Simulation summary

With r2SCAN+rVV10, we obtain for Ba₈As₂Se₅ (space group #139) a total magnetic moment per formula unit of 0.00 μB.
Calculations on Fe5Co4Ni (space group P4/m) with LDA (remark: another spin order may be lower) yield a total magnetic moment per formula unit of 20.56 μB.
With optB86b-vdW, we obtain for Si₄HBr (space group #156) a total magnetic moment per formula unit of 0.00 μB.
Calculations on Mn4Co3Al (space group R3m) with r2SCAN yield a total magnetic moment per formula unit of 10.0 μB.
Calculations on SrCaS₂ (space group #227) with r2SCAN yield a total magnetic moment per formula unit of 0.00 μB.
With PBEsol, we obtain for La₂FeGe₄ (space group #38) (remark: the magnetic order is undecided) a total magnetic moment per formula unit of 1.73 μB.
With TM, we obtain for SmAuO3 (space group Pm-3m) (remark: another spin order may be lower) a total magnetic moment per formula unit of 5.47 μB.
With r2SCAN, we obtain for Mg7Si2B10 (space group P-6m2) a total magnetic moment per formula unit of 0.00 μB.
Calculations on LaPtSi (space group #198) with r2SCAN yield a total magnetic moment per formula unit of 0.00 μB.
With HSE06, we obtain for PtPd₄Ni₄ (space group #139) a total magnetic moment per formula unit of 5.50 μB.
With optB88-vdW, we obtain for TiCo₄Al₃ (space group #139) (remark: other calculations of this phase find no net moment) a total magnetic moment per formula unit of 0.97 μB.
With PBEsol, we obtain for FeCo₂Pt₃ (space group #8) (remark: another spin order may be lower) a total magnetic moment per formula unit of 7.28 μB.